MnNi5Zn4 in P4/mmm | r2SCAN meta-GGA | total spin moment 5.54 μB/formula unit
FeScF6 in R-3 | r2SCAN+U | total spin moment 0.00 μB/formula unit